Calculated properties

Q: What does DFT-r2SCAN give for AlSnO5B (Cmc21)?
A: The energy of formation is -2.35 eV per atom.

Q: What does MACE-MPA-0 (machine-learned potential) give for AuAgFe4Y6 (I4/mmm)?
A: The energy of formation is -0.07 eV per atom.